Calculations on CoNiFe6 (Cmmm) with DFT-r2SCAN yield a formation enthalpy of -0.06 eV per atom.

With r2SCAN+rVV10, we obtain for Ca2Pd3O8 (C2/m) a formation enthalpy of -1.47 eV per atom.

With r2SCAN+rVV10, we obtain for Cs3PaU2Te6 (C2/m) a formation enthalpy of -1.22 eV per atom.

Calculations on LaIrSe3 (Pnma) with DFT-r2SCAN yield a formation enthalpy of -1.33 eV per atom.

Calculations on ZrNbN2 (Pmmn) with DFT-HSE06 (remark: doubtful: it includes the strain energy of another functional's geometry) yield a formation enthalpy of -1.44 eV per atom.

With DFT-r2SCAN, we obtain for Ru2Cu4Si (Ama2) a formation enthalpy of -0.12 eV per atom.

With r2SCAN+rVV10, we obtain for MgTaSbO6 (Pmn21) a formation enthalpy of -2.60 eV per atom.

Calculations on BaRh3Sn2 (P6/mmm) with r2SCAN-L (remark: doubtful: it includes the strain energy of another functional's geometry) yield a formation enthalpy of -0.55 eV per atom.

With DFT-r2SCAN, we obtain for V4FeNi5 (P4/mmm) a formation enthalpy of -0.16 eV per atom.

With DFT-r2SCAN, we obtain for Ti3MoIr2 (Cmmm) a formation enthalpy of -0.81 eV per atom.

With MS-B86bl, we obtain for VPt7Ge2 (I4/mmm) (remark: doubtful: it includes the strain energy of another functional's geometry) a formation enthalpy of -0.49 eV per atom.

With DFT-HSE06, we obtain for Tl2Ta4O11 (R-3c) a formation enthalpy of -2.56 eV per atom.

With DFT-r2SCAN, we obtain for ScTa2Ru2 (Cmcm) a formation enthalpy of -0.48 eV per atom.

With DFT (LDA), we obtain for TaTe2 (P63/mmc) (remark: doubtful: it includes the strain energy of another functional's geometry) a formation enthalpy of -0.33 eV per atom.

Calculations on LiNp2I8 (P-1) with r2SCAN+rVV10 yield a formation enthalpy of -1.22 eV per atom.

With DFT-r2SCAN, we obtain for CsAuZnSe2 (Cmme) a formation enthalpy of -0.89 eV per atom.

With DFT-r2SCAN, we obtain for Ca2Ni6P5 (I4/mmm) a formation enthalpy of -0.82 eV per atom.

Calculations on Zn4N2BrI (R-3m) with DFT-HSE06 yield a formation enthalpy of 0.03 eV per atom.

With DFT-r2SCAN, we obtain for Li2Hg2TeO6 (C2/m) a formation enthalpy of -1.19 eV per atom.

With r2SCAN+U+rVV10, we obtain for Cs2Tl2MnCl6 (C2/m) a formation enthalpy of -1.65 eV per atom.

Calculations on SnGeS4 (P21) with rVV10 yield a formation enthalpy of -0.35 eV per atom.

With DFT-r2SCAN, we obtain for Ta2Co3Ru3 (Pmmm) a formation enthalpy of -0.15 eV per atom.

With BEEF-vdW, we obtain for ZnGaSnAs3 (Imm2) a formation enthalpy of -0.21 eV per atom.

With DFT-HSE06, we obtain for MgPb2SSe2 (P3m1) a formation enthalpy of -0.83 eV per atom.

Experiment gives Na2SiO3 (Cmc21) a formation enthalpy of -363 kcal/mol (298 K). With SOGGA, we obtain for Na2SiO3 (Cmc21) a formation enthalpy of -2.36 eV per atom.

With DFT-r2SCAN, we obtain for Hf3Mn8Al (Cm) a formation enthalpy of -0.14 eV per atom.

Calculations on In2Bi (P63/mmc) with TM yield a formation enthalpy of -0.01 eV per atom.

Calculations on Cs2NaLuAt6 (Fm-3m) with r2SCAN+rVV10 yield a formation enthalpy of -1.39 eV per atom.

Calculations on In2SbAs (I-42d) with r2SCAN+rVV10 yield a formation enthalpy of -0.27 eV per atom.

Calculations on NiIrF6 (R-3) with r2SCAN+U yield a formation enthalpy of -1.92 eV per atom.

Calculations on IrGe2 (I4/mcm) with DFT-HSE06 yield a formation enthalpy of -0.24 eV per atom.

Measurements on BeI2 (phase not stated) find a formation enthalpy of -192.5 kJ/mol, or -0.665 eV/atom (298.15 K). Calculations on SiS2-type BeI2 with r2SCAN+rVV10 yield a formation enthalpy of -0.64 eV per atom.